Calculated properties

HSE predicts that Sc3Ir2Sn [P4/mmm] has a calculated band gap of 0.0 eV.

r2SCAN+rVV10 gives a Fd-3m La2Hf2O7(110)/Fm-3m Al(110) stack (remark: an idealized interface; this method failed its lab check) a high-frequency (clamped-ion) inverse interface capacitance of 4.4 m²/F and an additional equivalent oxide thickness (EOT) with clamped ions of 1.5 Å.

HSE gives Cs2 Rb1 Te4 V1 [Pnma] a calculated band gap of 1.7 eV.

r²SCAN predicts that Bi1 O3 Rh1 [R3c] (at T = 300 K) has a median mean free path (MFP) of heat-conducting phonons of 89 nm, a median group velocity of heat-carrying phonons of 2.4 km/s and a median phonon scattering time for heat-carrying modes of 34 ps.

rev-vdW-DF2 predicts that arsenic trisulfide (As2S3) [P-1] (biaxial ε∥ = -1%, (001) plane) has a hole effective mass mh* harmonically averaged over directions of 1.260 m_0, an energy relative to the unstrained structure of 0.979 meV per atom and a mean in-plane stress (negative in compression) of -0.593 GPa.

HSE gives Co1 Na2 O4 Sr1 [I-4] a calculated Eg (direct) of 2.70 eV.

r²SCAN gives In2 Li1 Pt1 [Fm-3m] a volume per atom of 18 Å^3/atom.

r²SCAN predicts that δ-yttrium dihydride [Fm-3m] has an Im ε_inter at ħω = 3 eV of 7.5 and an Im ε_inter at ħω = 5 eV of 4.8.

r²SCAN gives MnPt4Cu4 [I4/mmm] a Js of 0.44 T and a spin polarization P at the Fermi energy of -5 %.

EAM (force field) gives FeSi-type PtAl (biaxial ε∥ = -0.8%, (111) plane) an energy relative to the unstrained structure of 0.654 meV per atom and a mean in-plane stress (negative in compression) of -0.895 GPa.

r²SCAN predicts that Al1 N1 O1 Zn1 [Pmc21] has a VBM shift per unit temperature at 300 K excluding lattice expansion of 0.23 meV/K, a shift of the valence band top due to zero-point vibrations in a fixed cell of 168 meV and a VB edge energy shift ΔEv at 300 K excluding lattice expansion of 207 meV.

r2SCAN+rVV10 gives Pt(001) on AlF3(11−20) (rhombohedral trifluoride structure) (remark: this method failed a lab check: a work of adhesion's change between two substrates) an ideal work of separation of 0.29 J/m2, an adhesion work (no more than twice the surface energy of the metal) of 0.29 J/m2 and a contact angle θ of 152 °.

r2SCAN+rVV10 predicts that Bi3 Cl3 O4 Sr1 [I4mm] has a principal EFG component Vzz at the Sr site of -0.37 ×10²¹ V/m², a strontium electric field gradient (EFG) asymmetry parameter of 0.00, a magnitude of the Sr quadrupole coupling constant of 2.72 MHz and a highest NQR transition frequency for Sr of 0.454 MHz.

r²SCAN gives Ba1 Ca1 Pd1 Si3 [Fmmm] a λ at the reflectance dip of 480 nm and a R_min at the reflectivity dip of 34 %.

r2SCAN+rVV10 predicts that Cl4 I1 Sb1 [P1] has an average electron effective mass of 0.31 m_0.

GGA-PBEsol predicts that Al1 Ga2 In1 Mn2 [Cm] has a mass density of 6.513 g/cm^3, a mean nearest-neighbor separation of 2.497 Å, an a-axis length of 10.73 Å, a b of 8.612 Å, a length of lattice vector c of 8.637 Å and a cell angle beta (conventional cell) of 90.00 °.

Boltzmann equation in r2SCAN predicts that Mg2 O5 W1 [Cmcm] has a proportion of κL due to wave-like phonon tunnelling at 300 K (Boltzmann equation, r2SCAN) of 18.82 %, a max-to-min anisotropy ratio of the phonon thermal conductivity at 300 K from r²SCAN BTE calculations of 2.32, a smallest principal value of the lattice thermal conductivity tensor at 300 K from the Boltzmann transport equation with r²SCAN of 2.33 W/mK, a r2SCAN BTE mode-averaged phonon linewidth normalized by frequency at 300 K of 4.46 %, a directionally averaged lattice thermal conductivity κL at 300 K from the r2SCAN phonon BTE of 3.48 W/mK and an isotropically averaged lattice contribution to the thermal conductivity for a crystallite size of 20 nm at 300 K (DFT, r2SCAN) of 2.43 W/mK.

Boltzmann equation in r2SCAN gives Al3 Cr1 O6 [R3] (temperature: 300, grain: 20) a r2SCAN BTE mode-averaged phonon linewidth normalized by frequency at 300 K of 0.71 % and a proportion of κL due to wave-like phonon tunnelling at 300 K (Boltzmann equation, r2SCAN) of 1.26 %.

MACE-MPA-0+D3(BJ) (machine-learned potential) predicts that Cd1 Se4 Te1 Zn4 [Imm2] (0.5 GPa) has a volume per atom of 25 Å^3/atom.

r²SCAN predicts that CaPd3Sb2 [C2/m] has a mean Ca Bader volume of 13.8 Å3, a mean Pd Bader volume of 19.9 Å3 and a mean Sb Bader volume of 23.9 Å3.

r2SCAN+rVV10 predicts that At2 Br1 Gd1 [C2/m] has a Weiss temperature of -4.6 K.

r2SCAN+rVV10 predicts that a HfS2/BiTeI heterobilayer has an interfacial binding energy (Eb) of 11.78 meV/Å^2, a d_int of 3.507 Å and an interface dipole of 0.056 eV.

r²SCAN gives Fe5 Ti3 [P4/mmm] a Js of 0.83 T and a spin polarization P at the Fermi energy of -20 %.

r2SCAN+rVV10 predicts that Cr2 Ge3 O10 [Cm] has an energy change from FM to the most stable non-FM ordering of 10 meV per magnetic atom.